Simulation summary

HgSn3 [R-3m]; r2SCAN+rVV10; cell volume (hexagonal axes): 316.0 Å³; number of atoms in the cell: 12; volume per atom: 26.33 Å³